HISS run on Co₄Ga₄TaTi₃ (space group Pmm2) (remark: another spin order may be lower) finished: magnetic moment per formula unit = 8.19 μB
MS1 run on CoFePt (space group Pnma) (remark: another spin order may be lower) finished: magnetic moment = 5.03 μB per formula unit
r²SCAN run on AcMo₆Se₈ (space group R-3) (remark: the magnetic order is undecided) finished: net moment per formula unit = 0.84 μB
r²SCAN run on CaInZn₂ (space group Pmma) finished: total spin moment per formula unit = 0.00 μB